Simulation summary

r2SCAN predicts that CsCl-type RhGa has a ρ of 10.59 g/cc, a signed distance to the hull of all other phases (positive above) of -59 meV/atom, a cohesive energy E$_c$ of 4.87 eV/atom and a DOS(E$_F$) of 0.30 per eV per atom.